Calculated properties

Q: What does r2SCAN give for Ca2AcSbO6 (space group Pc)?
A: The m_e* along b is 0.45 m0, the conduction-band effective mass at 8° from the a axis is 0.47 m0 and the electron effective mass along a direction 8° from the reciprocal axis c* is 0.48 m0.

Task: estimate the r2SCAN+U+rVV10 result for Tl2Ni(H2P2O7)2·2H2O (space group P-1) (at 300 K).
Answer: median MFP of heat-carrying phonons 1.9 nm, median heat-carrier speed 1.4 km s⁻¹ and median phonon lifetime (heat-carrying modes) 2.6 ps

Q: What does r2SCAN+SOC give for conduction electrons in HgInPSe (space group R3m) (remark: The undoped crystal's own electrons and holes change the coefficient by 10 μV/K or more up to 10¹⁸ per cm³ at 600 K and up to 10¹⁸ at 900 K, and the second set's often at heavier doping and lower temperature too. Those values hang on the gap, and on giving electrons and holes the same relaxation time. r2SCAN usually makes a gap too narrow. HSE06 gives these bands a gap of 0.55 eV)?
A: The 600 K Seebeck coefficient when doped to 1e+18 carriers per cubic centimeter is -157 μV K⁻¹ and the 600 K Seebeck coefficient when doped to 1e+19 carriers per cubic centimeter is -81 μV K⁻¹.

Task: estimate the r2SCAN+rVV10 result for a (100)-oriented surface of Ba3TiS5 (space group I4/mcm) (outermost layer Ba, subsurface 2 S).
Answer: surface formation energy 0.64 J/m2

Task: estimate the HSE06 result for the Ga-Y pair (Ga_Hf–Y_Hf) in HfZrO4 (space group Pc) (chemically ordered alloy) (remark: the host may rearrange around Ga_Hf–Y_Hf(+1)).
Answer: total magnetic moment in charge state +1 1 μB

Task: estimate the r2SCAN result for a (001)-oriented surface of Zr8O3N (space group C2/m) (outermost layer half a layer of O, subsurface 2 Zr).
Answer: surface formation energy 1.81 J/m2

Task: estimate the r2SCAN shifted to the HSE06 gap result for Li2P3 (space group C2/m).
Answer: theoretical E_onset − E_g 0.14 eV, direct absorption edge (α = 10 μm⁻¹) 2.65 eV, direct absorption coefficient at 589 nm 2.4 per μm and ideal PCE at 0.5 μm absorber thickness (direct transitions only) 26.6 %

Task: estimate the r2SCAN result for KNiTiS3 (space group P21/m).
Answer: magnetic moment per atom 0.00 μ_B/atom

Q: What does PBEsol give for KHBr2 (space group P63/mmc)?
A: The theoretical lowest direct bandgap is 4.619 eV.

Task: estimate the r2SCAN+rVV10 result for Bi2OSe2 (space group P4/nmm).
Answer: selenium 4p occupation number per atom 4.6 and occupied Se 4p band center relative to the valence band maximum -2.08 eV

Task: estimate the r2SCAN result for a (110)-oriented surface of RbIrTaO6 (space group P4122).
Answer: surface ionization energy 5.38 eV

Q: What does r2SCAN give for Tl2CeCu2S4 (space group C2/m)?
A: The distance to the convex hull is 0.0 meV per atom, the E_coh is 4.07 eV atom⁻¹, the density is 6.47 g/cm3 and the E_form (SOC) is -0.957 eV atom⁻¹.

Q: What does r2SCAN+rVV10 give for CrSe2 (space group P-3m1)?
A: The E_exf per unit area is 29.4 meV Å⁻², the E_exfoliation is 105 meV per atom, the N(E_F) of the monolayer is 0.59 per eV per atom, the work function W of the 2D sheet is 6.06 eV and the net magnetisation M of the isolated layer is 2.3 μB per formula unit.

Q: What does HSE06 give for TlYP2S6 (space group P21)?
A: The theoretical lowest direct bandgap is 3.23 eV, the theoretical band gap including spin-orbit coupling is 2.96 eV and the theoretical direct band gap with SOC is 3.11 eV.

Task: estimate the r2SCAN result for a (11-2)-oriented surface of Dy2PdGe (space group P21/m).
Answer: surface formation energy 1.09 J/m2

Q: What does r2SCAN give for Dy2CoGe2 (space group C2/m)?
A: The dysprosium 5d occupation number per atom is 2.2, the occupied Dy 5d band centre relative to E_F is -2.41 eV, the cobalt 3d occupation number per atom is 7.9, the occupied Co 3d band centre relative to E_F is -1.91 eV, the germanium 4s occupation number per atom is 1.3 and the occupied Ge 4s band centre relative to E_F is -8.91 eV.

Task: estimate the a learned potential result for amorphous Si70Mg25Y5 oxide.
Answer: density 2.521 g/cm3, number density n 71.578 atoms/nm³ and ⟨CN_cation⟩ 4.268

Task: estimate the HSE06 result for the (100) surface of Ba2Ag2CoO2Se2 (space group I4/mmm) (4.0 Å film) (remark: doubtful: it includes the strain energy of another functional's geometry).
Answer: surface formation energy 0.64 J/m2

Task: estimate the r2SCAN result for WFePt4 (space group P4/mmm).
Answer: average QTAIM charge of W 1.04 e, average QTAIM charge of Fe 0.87 e and average QTAIM charge of Pt -0.48 e

Task: estimate the r2SCAN with HSE06 band edges result for the Na vacancy in Na3SbO3 (space group I-43m) (growth conditions giving the lowest defect formation energy) (remark: further charges may be stable).
Answer: E_form at the VBM (q = 0) 1.90 eV and E_form at the VBM (q = -1) 3.14 eV

Task: estimate the r2SCAN+rVV10 result for glassy C0.62Si0.38 (2.567 g/cm3) (remark: a learned potential made the glass).
Answer: phonon heat capacity C_v(100 K) in the harmonic approximation 0.172 J/(g K), phonon heat capacity C_v(150 K) in the harmonic approximation 0.344 J/(g K), phonon heat capacity C_v(200 K) in the harmonic approximation 0.507 J/(g K), phonon heat capacity C_v(250 K) in the harmonic approximation 0.648 J/(g K), phonon heat capacity C_v(300 K) in the harmonic approximation 0.766 J/(g K) and phonon heat capacity C_v(400 K) in the harmonic approximation 0.941 J/(g K)

Q: What does r2SCAN give for ScRuSbO6 (space group P42nm) (at 600 K)?
A: The median MFP of heat-carrying phonons is 37 nm, the median heat-carrier speed is 3.7 km s⁻¹ and the median phonon lifetime (heat-carrying modes) is 8.1 ps.

Q: What does PBEsol give for SnGe2SiTe8 (space group P-4) (remark: without LO-TO splitting)?
A: The highest Γ-point phonon frequency is 357 cm⁻¹.

Q: What does r2SCAN+rVV10 give for amorphous Hf50Ti45La5 oxide (remark: a learned potential made the glass)?
A: The density is 6.875 g/cm3, the Young's modulus is 121 GPa, the ⟨CN_cation⟩ is 6.10, the average distance between bonded atoms is 2.064 Å and the formation energy E_f is -3.54 eV atom⁻¹.